Computed values

hcp Al in P63/mmc by DFT (r2SCAN) → lattice constant a 2.821 Å, lattice constant c 4.631 Å, density 2.808 g/cm³, mean distance to the nearest neighbour 2.821 Å, shortest distance from Al to its first shell of neighbours 2.821 Å, longest distance from Al to its first shell of neighbours 2.831 Å; vs measured: Al (fcc, Fm-3m): density = 2.7 g/cm³
V2GaC in R3m by DFT (r2SCAN) → lattice constant a 2.898 Å, lattice constant c 19.39 Å, density 6.489 g/cm³, mean distance to the nearest neighbour 2.178 Å; vs measured: V2GaC (P63/mmc): density = 6.39 g/cm³ (theoretical density from lattice parameters)
SrMnIrAs2 in F222, +1.6% uniaxial strain along [001] by DFT (PBEsol) → lattice constant a 5.567 Å, lattice constant b 5.570 Å, lattice constant c 12.48 Å, density 8.318 g/cm³, mean distance to the nearest neighbour 2.602 Å, shortest distance from Ir to its first shell of neighbours 2.440 Å
CsY2TlSe4 in P-6m2, -0.5% uniaxial strain along [0001] by DFT (r2SCAN) → lattice constant a 4.208 Å, lattice constant c 16.03 Å, density 5.613 g/cm³, mean distance to the nearest neighbour 3.028 Å, shortest distance from Tl to its first shell of neighbours 3.330 Å, longest distance from Tl to its first shell of neighbours 3.330 Å
AlCoNbLi in F-43m, No. 216 by hybrid DFT (HSE06) → lattice constant a 5.886 Å, density 6.052 g/cm³, mean distance to the nearest neighbour 2.548 Å, mean distance from Nb to its 8 nearest neighbours 2.548 Å
cubic sodium tetraselenophosphate in I-43m, No. 217, S_Se, 1 in 16 by DFT (r2SCAN) → lattice constant a 7.294 Å, mean distance from the doped site to its nearest neighbour 2.046 Å, change in volume per atom -0.638 %
SnSi3Ge4 in Fmm2, In substituting for Sn, 1 in 4 by DFT (r2SCAN) → lattice constant a 7.996 Å, lattice constant b 16.07 Å, lattice constant c 11.42 Å, mean distance from the doped site to its 4 nearest neighbours 2.596 Å, change in volume per atom -0.028 %
delta-SnAu in P63/mmc, No. 194 by DFT (r2SCAN) → lattice constant a 4.358 Å, lattice constant c 5.593 Å; vs measured: a = 4.32 Å (NiAs type)
InGaSSe2 in Cc by DFT (r2SCAN) → lattice constant a 6.908 Å, lattice constant b 11.85 Å, lattice constant c 6.891 Å, density 4.687 g/cm³, mean distance to the nearest neighbour 2.345 Å, β of the conventional cell 109.8 °